| formula | space group | method | result |
|---|---|---|---|
| strontium zinc silicide (SrZnSi) | P-6m2 | WC | cell volume (Z = 1) 69.74 Å³ |
| Mn2NiPtS4O16 | C2/m | PET-OMat-S (machine-learned potential) | cell volume V (Z = 2) 603.5 Å³; volume per atom 12.57 Å³ |
| Al3In | I4/mmm | RPBE | cell volume V 157.7 Å³; number of atoms in the cell 8 |
| cesium mercury selenide (Cs2HgSe2) | Pbam | r2SCAN+rVV10 | volume of the conventional unit cell 399.6 Å³; number of atoms in the cell 10 |
| intermetallic MgMnBi | F-43m | PET-OMat-S (machine-learned potential) | cell volume 287.4 Å³; number of atoms in the cell 12; volume per atom 23.95 Å³ |
| VTcOF5·4H2O | P2_1 | r2SCAN+U+rVV10 | cell volume 350.0 Å³; number of atoms in the cell 40 |
| yttrium aluminum selenide (Y4AlSe3) | I4/mmm | r²SCAN | volume of the unit cell (Z = 2) 397.9 Å³; volume per atom 24.87 Å³ |
| intermetallic Nb5W4Ta | P4/mmm | r²SCAN | cell volume 170.6 Å³; number of formula units Z 1; volume per atom 17.06 Å³ |